{"compound": "W (110) bonded to W5Si3-type Mo5Si3 (101)", "method": "r2SCAN+rVV10", "ideal work of separation [J m-2]": 5.03, "metal–substrate work of adhesion Wa (not exceeding 2σ_metal) [J m-2]": 5.03, "Young contact angle θY [degrees]": 73, "film–substrate separation [Å]": 2.05}
{"compound": "Pt (100)/TiAl (001) junction, lattice match 2", "method": "r2SCAN+rVV10", "ideal work of separation [J m-2]": 7.52, "shortest distance across the interface [Å]": 2.69, "contact potential difference Φ(film) − Φ(substrate) [eV]": 1.12}
{"compound": "ScNbO4 (010)/Ge4As2Te7 (0001) junction", "method": "r2SCAN+rVV10", "ideal work of separation [J m-2]": 0.34, "shortest distance across the interface [Å]": 3.11, "interfacial dipole shift [eV]": 0.35}
{"compound": "MoP2 (010)/ZnF2 (110) junction", "method": "r2SCAN+rVV10", "remark": "this method failed a lab check: work of separation", "ideal work of separation [J m-2]": 0.833}
{"compound": "P42/mnm SnO2(100) on P-3m1 SnSe2(0001)", "method": "r2SCAN+rVV10", "ideal work of separation [J m-2]": 0.341, "shortest distance across the interface [Å]": 2.98, "interfacial dipole shift [eV]": 0.639}
{"compound": "P42/mnm MoO2(100) on P42/nmc Nb4O5(100)", "method": "r2SCAN+rVV10", "ideal work of separation [J m-2]": 3.42, "shortest distance across the interface [Å]": 1.93, "contact potential difference Φ(film) − Φ(substrate) [eV]": 2.00}
{"compound": "Pm-3m LuPd(110) on P42/mnm V8N(100)", "method": "r2SCAN+rVV10", "ideal work of separation [J m-2]": 3.44, "shortest distance across the interface [Å]": 2.60, "contact potential difference Φ(film) − Φ(substrate) [eV]": -1.33}
{"compound": "RbMnF3 (111)/Mg3Nb6O11 (0001) junction", "method": "r2SCAN+rVV10", "ideal work of separation [J m-2]": 1.51, "shortest distance across the interface [Å]": 1.96, "interfacial dipole shift [eV]": -2.33}
{"compound": "Fm-3m NdSb(100) on Pm-3m ScPt3(100)", "method": "r2SCAN+rVV10", "ideal work of separation [J m-2]": 2.54, "shortest distance across the interface [Å]": 2.71, "contact potential difference Φ(film) − Φ(substrate) [eV]": -1.28}
{"compound": "GaAs (110)/LaP (100) junction", "method": "r2SCAN+rVV10", "ideal work of separation [J m-2]": 0.63, "shortest distance across the interface [Å]": 2.38, "interfacial dipole shift [eV]": 0.79}
{"compound": "δ-NbN (100)/CdAs2O6 (10-10) junction", "method": "r2SCAN+rVV10", "remark": "this method failed a lab check: work of separation", "ideal work of separation [J m-2]": 3.21}
{"compound": "Cd (0001) bonded to molybdenum disilicide-type MoSi2 (001)", "method": "r2SCAN+rVV10", "ideal work of separation [J m-2]": 1.48, "metal–substrate work of adhesion Wa (not exceeding 2σ_metal) [J m-2]": 0.92, "Young contact angle θY [degrees]": 0, "film–substrate separation [Å]": 2.56}
{"compound": "Bi2Sn2O7 (110)/SrTa2O6 (001) junction", "method": "r2SCAN+rVV10", "ideal work of separation [J m-2]": 1.19, "shortest distance across the interface [Å]": 1.99, "interfacial dipole shift [eV]": 0.0622}
{"compound": "I-42d ZnSnP2(101) on I41/amd ScPO4(100)", "method": "r2SCAN+rVV10", "ideal work of separation [J m-2]": 0.474, "shortest distance across the interface [Å]": 2.08, "interfacial dipole shift [eV]": 0.106}
{"compound": "Mo (110)/AlB2-type YSi2 (10-11) junction", "method": "r2SCAN+rVV10", "ideal work of separation [J m-2]": 3.69, "shortest distance across the interface [Å]": 2.47, "contact potential difference Φ(film) − Φ(substrate) [eV]": 0.52}
{"compound": "TaC (100)/WSi2 (001) junction", "method": "r2SCAN+rVV10", "ideal work of separation [J m-2]": 3.81, "shortest distance across the interface [Å]": 1.87, "contact potential difference Φ(film) − Φ(substrate) [eV]": -0.895}
{"compound": "KHgF3 (100)/CuInO2 (01-12) junction", "method": "r2SCAN+rVV10", "ideal work of separation [J m-2]": 1.48, "shortest distance across the interface [Å]": 2.09, "interfacial dipole shift [eV]": 0.0582}
{"compound": "Nb (110) bonded to CuAl2-type Ta2B (101)", "method": "r2SCAN+rVV10", "ideal work of separation [J m-2]": 4.52, "metal–substrate work of adhesion Wa (not exceeding 2σ_metal) [J m-2]": 4.52, "Young contact angle θY [degrees]": 35, "film–substrate separation [Å]": 1.94}
{"compound": "SrSiO3 (10-1)/hexagonal CdS (11-20) junction", "method": "r2SCAN+rVV10", "ideal work of separation [J m-2]": 0.600, "shortest distance across the interface [Å]": 2.20, "interfacial dipole shift [eV]": -0.859}
{"compound": "AlAs (110)/ZnSnP2 (110) junction", "method": "r2SCAN+rVV10", "work of separation W_sep [J m-2]": 1.95, "minimum film–substrate interatomic distance [Å]": 2.35, "potential step due to the interface dipole [eV]": -0.11}
{"compound": "ScCl3 (0001)/ZnO (0001)B junction, lattice match 2", "method": "r2SCAN+rVV10", "ideal work of separation [J m-2]": 0.414, "shortest distance across the interface [Å]": 2.35, "interfacial dipole shift [eV]": 0.0731}
{"compound": "Pm-3m NdZn(111) on Cmce Ga(100)", "method": "r2SCAN+rVV10", "ideal work of separation [J m-2]": 2.22, "shortest distance across the interface [Å]": 2.53, "contact potential difference Φ(film) − Φ(substrate) [eV]": -1.01}
{"compound": "Rh (001) bonded to zircon-type ZrSiO4 (101)", "method": "r2SCAN+rVV10", "remark": "this method failed a lab check: a work of adhesion's change between two substrates", "ideal work of separation [J m-2]": 1.83, "metal–substrate work of adhesion Wa (not exceeding 2σ_metal) [J m-2]": 1.83, "Young contact angle θY [degrees]": 114}
{"compound": "Mo (100)/Sr4As2O (001) junction", "method": "r2SCAN+rVV10", "remark": "this method failed a lab check: work of separation", "ideal work of separation [J m-2]": 1.47}
{"compound": "Fm-3m ZrN(100) on R-3c IrF3(01-12)", "method": "r2SCAN+rVV10", "remark": "this method failed a lab check: work of separation", "ideal work of separation [J m-2]": 2.65}
{"compound": "F-43m GaAs(110) on P42/mnm ZnF2(100)", "method": "r2SCAN+rVV10", "ideal work of separation [J m-2]": 0.785, "shortest distance across the interface [Å]": 1.90, "interfacial dipole shift [eV]": -1.00}
{"compound": "Pbcn Mo2C(010) on I4/mmm BaO2(110)", "method": "r2SCAN+rVV10", "remark": "this method failed a lab check: work of separation", "ideal work of separation [J m-2]": 3.52}
{"compound": "LaBi (100)/WSe2 (0001) junction", "method": "r2SCAN+rVV10", "remark": "this method failed a lab check: work of separation", "ideal work of separation [J m-2]": 0.42}
{"compound": "I41/a SrMoO4(001) on C2/m As2Te3(001)", "method": "r2SCAN+rVV10", "ideal work of separation [J m-2]": 0.291, "shortest distance across the interface [Å]": 2.90, "interfacial dipole shift [eV]": 0.0832}
{"compound": "Ge (110)/CaZrO3 (001) junction, lattice match 2", "method": "r2SCAN+rVV10", "ideal work of separation [J m-2]": 1.31, "shortest distance across the interface [Å]": 1.91, "interfacial dipole shift [eV]": 1.76}
{"compound": "Nb5N6 (0001)/CdTe (111)B junction", "method": "r2SCAN+rVV10", "remark": "this method failed a lab check: work of separation", "ideal work of separation [J m-2]": 1.46}
{"compound": "NbAs2 (20-1)/GeSb2Te4 (0001) junction", "method": "r2SCAN+rVV10", "remark": "this method failed a lab check: work of separation", "ideal work of separation [J m-2]": 0.43}